DFT results

CuCd2P2O8 (space group No. 2), 600 K; r²SCAN; κL ∥ a (within one 100 nm grain): 1.8 W/(m·K); b-axis κph within one 100 nm crystallite: 1.6 W/(m·K); lattice contribution to the thermal conductivity along c within one grain of size 100 nm: 1.6 W/(m·K)
GdLiO2 (space group No. 62), 300 K; r²SCAN; κL ∥ a (within one 100 nm grain): 2.7 W/(m·K); b-axis κph within one 100 nm crystallite: 4.2 W/(m·K); lattice contribution to the thermal conductivity along c within one grain of size 100 nm: 2.3 W/(m·K)
InFeCu2S4 (space group No. 121), 300 K; r²SCAN; κL ∥ a (within one 100 nm grain): 4.1 W/(m·K); b-axis κph within one 100 nm crystallite: 4.1 W/(m·K); lattice contribution to the thermal conductivity along c within one grain of size 100 nm: 3.6 W/(m·K)
Zn2CuCa2As3 (space group No. 194), 300 K; r²SCAN; κL ∥ a (within one 100 nm grain): 3.3 W/(m·K); b-axis κph within one 100 nm crystallite: 3.3 W/(m·K); lattice contribution to the thermal conductivity along c within one grain of size 100 nm: 1.3 W/(m·K)
V3NiO8 (space group No. 1), 300 K; r²SCAN+U; κL ∥ a (within one 100 nm grain): 4.0 W/(m·K); b-axis κph within one 100 nm crystallite: 3.3 W/(m·K); lattice contribution to the thermal conductivity along c within one grain of size 100 nm: 2.9 W/(m·K)
ZnSnSbP (space group Cc), at 600 K; r²SCAN+rVV10; κL ∥ a (within one 100 nm grain): 3.3 W/(m·K); b-axis κph within one 100 nm crystallite: 3.2 W/(m·K); lattice contribution to the thermal conductivity along c within one grain of size 100 nm: 3.2 W/(m·K)
PdPb2Cl6 (space group No. 14), 300 K; r²SCAN+rVV10; κL ∥ a (within one 100 nm grain): 0.58 W/(m·K); b-axis κph within one 100 nm crystallite: 0.51 W/(m·K); lattice contribution to the thermal conductivity along c within one grain of size 100 nm: 0.53 W/(m·K)
B6P (space group R-3m), at 600 K; r²SCAN; κL ∥ a (within one 100 nm grain): 31 W/(m·K); b-axis κph within one 100 nm crystallite: 31 W/(m·K); lattice contribution to the thermal conductivity along c within one grain of size 100 nm: 29 W/(m·K)